Compound & Space group & Case & Theory & Remark & Result \\
\hline
Ni2In-type MnFeGe & P6$_3$/mmc & - & r²SCAN & - & germanium electric field gradient (V$_{zz}$) 2.27 ×10²¹ V/m²; electric field gradient asymmetry η at the germanium nucleus 0.00; abs(C$_Q$) for Ge 10.8 MHz; highest nuclear quadrupole resonance frequency of germanium 1.79 MHz \\
YPb$_3$/zinc oxide (0001) metal-semiconductor junction & - & - & r2SCAN with HSE06 band edges & this method failed its lab check & n-type Schottky barrier height -0.93 eV; p-type Schottky barrier height 3.43 eV \\
silver (001) bonded to magnesium silicon nitride (100) & - & - & r2SCAN+rVV10 & this method failed its lab check & interface separation energy 1.34 J m⁻²; work of adhesion (capped at twice the metal surface energy) 1.34 J m⁻²; Young's contact angle 88 deg \\
V$_2$Co$_9$Ga & P4/mmm & - & r²SCAN & - & C11 262 GPa; C12 151 GPa; C13 197 GPa; C33 256 GPa; C44 160 GPa; C66 149 GPa \\
Hf$_3$Ru$_4$Ga & Pmmm & - & r²SCAN & - & density of states at the Fermi level 0.30 per eV per atom \\
La2AgAl5 & Cmcm & - & r²SCAN & - & C11 107 GPa; C12 62.1 GPa; C13 49.9 GPa; C22 103 GPa; C23 30.3 GPa; C33 144 GPa \\
Ba$_3$MnN$_3$ & P6$_3$/m & - & r²SCAN & - & barium electric field gradient (V$_{zz}$) 8.22 ×10²¹ V/m²; electric field gradient asymmetry η at the barium nucleus 0.06; abs(C$_Q$) for Ba 46.9 MHz; highest nuclear quadrupole resonance frequency of barium 23.5 MHz; manganese electric field gradient (V$_{zz}$) 4.73 ×10²¹ V/m²; electric field gradient asymmetry η at the manganese nucleus 0.00 \\
MgScInCl$_6$ & P$\bar{3}$1c & - & HSE06 & - & computed direct band gap 3.73 eV; computed E$_{gap}$ with SO coupling 3.59 eV \\
Ga$_2$AlP$_2$As & I$\bar{4}$m2 & - & WC & - & frequency of the lowest Γ-point optical mode (negative values denote imaginary frequencies) 79.97 1/cm \\
MgSiAsP & I212121 & Al on Mg's site & HSE06 & - & transition level ε(+1/0) measured from the VBM 1.85 eV; transition level ε(+1/0) measured down from the CBM 0.04 eV \\
Ca$_2$MgSn$_5$ & Pbam & - & r²SCAN & - & calcium electric field gradient (V$_{zz}$) -0.16 ×10²¹ V/m²; electric field gradient asymmetry η at the calcium nucleus 0.17; abs(C$_Q$) for Ca 0.155 MHz; highest nuclear quadrupole resonance frequency of calcium 0.033 MHz; magnesium electric field gradient (V$_{zz}$) 0.20 ×10²¹ V/m²; electric field gradient asymmetry η at the magnesium nucleus 0.29 \\
OsO$_2$F$_4$ & P6$_1$ & (0001)-plane biaxial strain: +1.5% & PET-OMAD-S+D3(BJ) (machine-learned potential) & without LO-TO splitting & highest phonon wavenumber at q = 0 (without LO–TO splitting) 1006 1/cm \\
C & Fd-3m & Be on C's site next to a vacancy of C & HSE06 & - & pair binding energy (positive means attraction) for Fermi level at the valence band maximum 4.12 eV; pair binding energy (positive means attraction) for Fermi level in the middle of the gap 3.46 eV; pair binding energy (positive means attraction) for neutral defects 5.20 eV \\
Tl3Pr2PmS6 & C2/m & - & r2SCAN+rVV10 shifted to the HSE06 gap & 4f levels left out & computed E$_{onset}$ − E$_g$ 0.80 eV; photon energy at which the direct absorption coefficient reaches 10 μm⁻¹ 3.78 eV; linear absorption coefficient (direct transitions, 589 nm) 0.00 per μm; η$_{max}$ of an ideal 0.5 μm thick solar cell (direct transitions only) 3.5 % \\
Ga$_4$Al$_2$Sb$_3$As$_3$ & P$\bar{4}$m2 & - & PET-OMat-S (machine-learned potential) & - & bulk modulus B 53 GPa \\
La$_5$Ru$_2$Sn & I4/mcm & - & r²SCAN & - & heat of formation -0.48 eV per atom \\
AuBiS$_2$ & R$\bar{3}$m & - & HSE06 & - & frequency of the lowest Γ-point optical mode (negative values denote imaginary frequencies) 36.94 1/cm \\
YbReN$_3$ & C2/c & - & r²SCAN & - & formation energy relative to the convex hull 0.0 meV per atom; cohesive energy 5.58 eV per atom; volumetric mass density 8.98 g/cm³; formation enthalpy with spin-orbit coupling -0.790 eV per atom \\
Ti$_5$Pt$_3$ & Im$\bar{3}$m & - & TM & doubtful: it includes the strain energy of another functional's geometry & heat of formation -0.67 eV per atom \\
barium zirconium borate & R$\bar{3}$c & - & r²SCAN & - & electron Fröhlich parameter α$_e$ 4.86; electron polaron binding energy 292 meV; electron polaron effective mass 6.0 mₑ; hole Fröhlich coupling constant 6.99; averaged LO-phonon energy E$_{LO}$ 58 meV \\
NaCa$_2$IO$_6$ & P2$_1$/c & fluorine-on-oxygen substitution, 4e Wyckoff site, (x, y, z) = (0.26, 0.73, 0.43) & r2SCAN with HSE06 band edges & - & number of singly occupied orbitals in the +1 charge state 0.00; number of singly occupied orbitals in the 0 charge state 1; number of singly occupied orbitals in the -1 charge state 0.00 \\
Hg2Co3O8 & P-1 & - & r2SCAN+U & - & net magnetization 0.080 T \\
YScV$_2$O$_8$ & I$\bar{4}$m2 & 300 K & r²SCAN & - & size of cubic forces relative to harmonic forces in per cent for classical thermal motion 14; Γ$_{4ph}$ as a percentage of Γ$_{total}$ for heat-carrying phonons 15; coherence contribution to lattice thermal conductivity in percent 24 \\
NaAcS$_2$ & R$\bar{3}$m & - & r2SCAN+rVV10 & - & modulus of rigidity (G) 24 GPa; Young modulus 59 GPa \\
ordered NiGa$_{0.5}$Al$_{0.5}$ & P4/mmm & - & MS-PBEl & - & volume per atom 11.9 Å3/atom \\
Mg$_3$Sn$_4$ & R$\bar{3}$m & - & r²SCAN & - & mean net atomic charge of Mg from Bader analysis 1.51 e; mean net atomic charge of Sn from Bader analysis -1.13 e \\
cubic yttrium(III) oxide & Ia$\bar{3}$ & defect pair of a germanium-on-yttrium substitution and a silicon-on-yttrium substitution & r²SCAN & - & transition level ε(+3/+2) measured from the VBM -0.10 eV; transition level ε(+2/0) measured from the VBM 2.57 eV; transition level ε(0/-2) measured from the VBM 4.18 eV \\
AgSnO(AsO4) & C2/c, no. 15 & aluminum dopant on a tin site & r2SCAN with HSE06 band edges & further charges may be stable & ZPL (e⁻ capture at q = 0) 1.03 eV; lattice relaxation energy for electron capture by the 0 charge state 0.77 eV; average phonon energy for electron capture in charge state 0 56 meV; Huang–Rhys factor (lower bound) for electron capture in the 0 charge state 13.7; classical ΔE$_b$ for nonradiative electron capture at charge 0 0.02 eV \\
trisodium orthonitrate & Pbca & - & r²SCAN & - & b-axis hole effective mass 18 mₑ; effective mass of holes in the a direction 30 mₑ; effective mass of holes in the c direction 32 mₑ \\
YZn$_{17}$Al & R3m & - & r²SCAN & - & λ$_{dip}$ (reflectance) 690 nm; reflectance at the dip 70 % \\
HfZr$_2$S$_3$Se$_3$ & P3m1 & - & vdW-DF3-opt2 & - & hole conductivity effective mass (directional harmonic mean) 0.292 mₑ \\
Cr$_5$Al$_4$Si & P4/mmm & - & SevenNet-0 (machine-learned potential) & - & Voigt–Reuss–Hill shear modulus 66.89 GPa; VRH-averaged elastic modulus E 179.3 GPa; second-order elastic constant C$_{11}$ 258.6 GPa; second-order elastic constant C$_{12}$ 149.1 GPa; second-order elastic constant C$_{13}$ 154.6 GPa; second-order elastic constant C$_{33}$ 253.0 GPa \\